Simulation summary

[DFT-r2SCAN] Y₃Sc₄N₇ (space group I4mm, #107), zirconium dopant on a scandium site (Zr_Sc) (site 1 of 4), x_Zr = 25%: cell parameter a = 3.323 Å, c lattice constant = 32.76 Å, average bond length at the dopant site (6 nearest neighbors) = 2.321 Å, change in cell volume per atom = 0.188 %
[r2SCAN+rVV10] La8As3P3N (space group R-3m): occupation n_4p per As atom = 3.8, arsenic 4p band centre (filled states only, Fermi level at zero) = -2.24 eV, occupation n_3p per P atom = 3.8, phosphorus 3p band centre (filled states only, Fermi level at zero) = -2.39 eV, occupation n_2p per N atom = 4.0, nitrogen 2p band centre (filled states only, Fermi level at zero) = -2.79 eV
[DFT-r2SCAN] Ac₅Nb₂O₁₂ (space group C2/m, #12): m_h* (∥ b) = 5.2 m0
[DFT-r2SCAN] Li₂LaNb₂O₇(101) surface (space group I4/mmm, #139): specific surface energy = 1.01 J/m2
[DFT-r2SCAN] ordered Cd₀.₅Hg₀.₅Se₀.₅Te₀.₅ (space group R3m, #160), +2% equibiaxial strain in (0001): lowest zone-centre optic mode frequency (negative when imaginary) = 19.59 cm⁻¹
[r2SCAN+rVV10 with HSE06 band edges] Ag(001)/fluorite-type CaF₂(110): Schottky barrier to the conduction band = 4.30 eV
[r2SCAN+U] CsLi₂CeBr₆ (space group R3̄, #148): net spin moment = 0.10 μB/atom
[r2SCAN+rVV10] Ti₂AlN(0001) covered by ErSb(100): work of separation = 2.58 J/m2, shortest distance across the interface = 2.72 Å, ΔΦ (ErSb relative to Ti₂AlN) = -0.72 eV
[r2SCAN, with independent particles] TaRe₂Mn (space group Fm3̄m, #225): film k at 365 nm = 3.29, thin-film refractive index (n) at λ = 365 nm = 3.52
[r2SCAN+rVV10] Ba2BeIn2Se6 (space group Cc), (101) surface: specific surface energy = 0.43 J/m2
[DFT (LDA)] PtNO₂F₆ (space group Cmmm, #65): calculated bandgap energy = 0.00 eV
[r2SCAN+U] KFeO₂ (space group Pna2₁, #33) (remark: without LO-TO splitting): highest optical phonon frequency at Γ = 762 cm⁻¹
[DFT-r2SCAN] CrMo₃C₂N₂(112̄0) surface (space group P3m1, #156), 4.2 Å slab: calculated bandgap energy = 0.00 eV
[DFT-r2SCAN] PdTi₂S₄ (space group C2/m, #12): reflectance dip wavelength = 480 nm, reflectance R(λ_dip) = 31 %
[r2SCAN+rVV10] BiThTe (space group P4/nmm, #129): reflectivity (450 nm) = 45 %, reflectivity (550 nm) = 38 %, reflectivity (633 nm) = 35 %, reflectivity (650 nm) = 35 %
[DFT-r2SCAN] Y₂NiAs₂ (space group P6₃/mmc, #194): PDOS(E_F) of yttrium 4d orbitals per eV per atom of Y = 0.35, PDOS(E_F) of nickel 3d orbitals per eV per atom of Ni = 0.25, PDOS(E_F) of arsenic 4s orbitals per eV per atom of As = 0.001, PDOS(E_F) of arsenic 4p orbitals per eV per atom of As = 0.072